crystal & symmetry & method & heat capacity at constant volume (50 K) [J/(mol K)] & heat capacity at constant volume (100 K) [J/(mol K)] & heat capacity at constant volume (200 K) [J/(mol K)] & heat capacity at constant volume (298 K) [J/(mol K)] & heat capacity at constant volume (600 K) [J/(mol K)] & heat capacity at constant volume (1000 K) [J/(mol K)] & measured \\
\hline
LuTa7O19 & P-6c2 & r2SCAN & 86 & 216 & 402 & 502 & 616 & 651 & - \\
brannerite-type ZnV2O6 & C2/m & r2SCAN & 26.1 & 70.2 & 130.5 & 163.8 & 203.4 & 216.0 & - \\
dipotassium monofluorophosphate (K2PO3F) & Pnma & r2SCAN & 46.9 & 82.6 & 114.1 & 131.6 & 157.5 & 167.3 & - \\
LiBaBO3 & P21/c & r2SCAN & 21.0 & 49.8 & 83.4 & 103.2 & 130.8 & 141.6 & - \\
BaF$_{10}$Ti$_2$ & C2/c & r2SCAN & 58 & 130 & 221 & 264 & 307 & 317 & - \\
As$_3$CsO$_{12}$Zr$_2$ & R-3c & r2SCAN & 76 & 162 & 274 & 333 & 407 & 432 & - \\
LuYO2(O2) & Cm & r2SCAN & 15.6 & 46.2 & 94.2 & 117.0 & 139.8 & 145.8 & - \\
C$_2$FKO$_4$Sn & P2$_1$/c & r2SCAN+rVV10 & 46.8 & 90.0 & 132.3 & 154.8 & 190.8 & 208.8 & - \\
GeS$_4$Zn$_2$ & I-42m & r2SCAN & 39.9 & 86.8 & 137.2 & 155.4 & 169.4 & 172.9 & - \\
FMoO$_4$Tb & P2$_1$/c & r2SCAN & 26.6 & 65.8 & 111.3 & 133.7 & 160.3 & 168.7 & - \\
strontium hexaluminate (SrAl12O19) & P6$_3$mc & r2SCAN & 22 & 115 & 352 & 515 & 704 & 762 & - \\
magnesium telluride (MgTe) & P4$_2$/mnm & r2SCAN+rVV10 & 19.2 & 32.4 & 43.6 & 46.8 & 49.0 & 49.6 & - \\
AsTe & P-1 & r2SCAN+rVV10 & 24.6 & 37.6 & 46.0 & 48.0 & 49.4 & 49.8 & - \\
AsS$_3$Tl$_3$ & R3m & r2SCAN+rVV10 & 93.1 & 130.9 & 158.2 & 166.6 & 172.2 & 173.6 & - \\
Ag$_2$F$_5$ & P-1 & r2SCAN & 43.4 & 86.8 & 132.3 & 151.2 & 168.0 & 172.2 & - \\
magnesium indium selenide (MgIn2Se4) & R-3m & r2SCAN+rVV10 & 65.1 & 119.7 & 156.8 & 165.9 & 172.2 & 173.6 & - \\
GeIrMnTi & F-43m & r2SCAN & 16.0 & 50.8 & 82.0 & 90.8 & 97.6 & 98.8 & - \\
Al$_{11}$Mn$_4$ & P-1 & r2SCAN & 36 & 146 & 279 & 326 & 362 & 369 & - \\
tribarium silicate (Ba3SiO5) & I4/mcm & r2SCAN & 57.6 & 108.9 & 156.6 & 180.0 & 208.8 & 218.7 & - \\
CrNb$_2$O$_6$ & C2/c & r2SCAN+U & 22.5 & 66.6 & 133.2 & 169.2 & 207.0 & 217.8 & - \\
FeU2S5 & C2/c & r2SCAN & 52.8 & 116.0 & 169.6 & 184.8 & 196.0 & 198.4 & - \\
H$_6$K$_2$MgRu & P-3m1 & r2SCAN & 39 & 72 & 106 & 135 & 192 & 223 & - \\
CoNi$_3$Si$_8$ & Pm-3m & r2SCAN & 20 & 90 & 204 & 250 & 286 & 294 & - \\
wolframite-type manganese(II) tungstate (MnWO4) & - & r2SCAN+U & 16.8 & 47.4 & 89.4 & 112.2 & 137.4 & 144.6 & heat capacity 124.08 J/(mol K) (298 K) \\